[DFT (r2SCAN)] Cu₂FeGeSe₄ in I4̄2m, no. 121 (remark: without LO-TO splitting): highest zone-center phonon frequency = 262 cm⁻¹
[MACE-MPA-0 (machine-learned potential)] Cd₂SnGeP₄ in Ama2, no. 40 (remark: without LO-TO splitting): highest zone-center phonon frequency = 335 cm⁻¹
[DFT (r2SCAN)] Cu2In4SbPSe4 in C222 (remark: without LO-TO splitting): highest zone-center phonon frequency = 308 cm⁻¹
[rVV10] PdPtSn₂S₈ in P1̄, no. 2 (remark: without LO-TO splitting): highest zone-center phonon frequency = 317 cm⁻¹
[DFT (PBEsol)] Mg₃N₂ in R3̄c, no. 167, -0.5% axial strain in the [0001] direction (remark: without LO-TO splitting): highest zone-center phonon frequency = 556 cm⁻¹
[hybrid DFT (HSE06)] NaCaLaBr6 in P3, on the lattice of NaSrLaBr6 (remark: without LO-TO splitting): highest zone-center phonon frequency = 140 cm⁻¹
[hybrid DFT (HSE06)] Ti₃Co₂Cu₃ in P6̄2m, no. 189 (remark: without LO-TO splitting): highest zone-center phonon frequency = 321 cm⁻¹
[hybrid DFT (HSE06)] Ti₂Ag in I4/mmm, no. 139, -1% axial strain in the [001] direction (remark: without LO-TO splitting): highest zone-center phonon frequency = 312 cm⁻¹
[DFT (r2SCAN)] CuGaOS in P2₁/c, no. 14 (remark: has imaginary modes; without LO-TO splitting): highest zone-center phonon frequency = 796 cm⁻¹
[SevenNet-l3i5 (machine-learned potential)] Hf₃MnP₄ in P3m1, no. 156 (remark: without LO-TO splitting): highest zone-center phonon frequency = 357 cm⁻¹
[DFT (r2SCAN)] AlC2 in P6/mmm, on the lattice of AlB2 (remark: without LO-TO splitting): highest zone-center phonon frequency = 342 cm⁻¹
[rVV10] TiSeTe in P-3m1 (remark: without LO-TO splitting): highest zone-center phonon frequency = 277 cm⁻¹
[DFT (r2SCAN)] Dy₂HfS₅ in Pnma, no. 62 (remark: without LO-TO splitting): highest zone-center phonon frequency = 367 cm⁻¹
[DFT (PBEsol)] Ag2HgCl2Br2 in C2 (remark: without LO-TO splitting): highest zone-center phonon frequency = 222 cm⁻¹
[PET-OMat-S (machine-learned potential)] Ti₃Ru₂Al in P4/mmm, no. 123 (remark: without LO-TO splitting): highest zone-center phonon frequency = 329 cm⁻¹
[r²SCAN+U] alpha-Mn₂GeO₄ (remark: without LO-TO splitting): highest zone-center phonon frequency = 763 cm⁻¹